First-principles data

According to r²SCAN, Ba4HfTiSe4S4 in Cmmm has a total spin moment of 0.00 μB/formula unit.